## EuMg2Al2N4 [#8]
r2SCAN results
energy above hull (E_hull): 10 meV/atom
cohesive energy of the solid: 4.80 eV atom⁻¹
density ρ: 4.68 g/cm³

## Tl6HgBr8 [#148]
r2SCAN+rVV10 results
energy above hull (E_hull): 42 meV/atom
cohesive energy of the solid: 2.63 eV atom⁻¹
density ρ: 6.75 g/cm³
E_form (SOC): -0.776 eV atom⁻¹

## Rb2ZnCoF6 [Fm-3m]
r2SCAN+U results
energy above hull (E_hull): 2 meV/atom
density ρ: 4.87 g/cm³

## YBiS3 [P21/m]
r2SCAN+rVV10 results
energy above hull (E_hull): 53 meV/atom
cohesive energy of the solid: 4.61 eV atom⁻¹
density ρ: 5.07 g/cm³
E_form (SOC): -1.326 eV atom⁻¹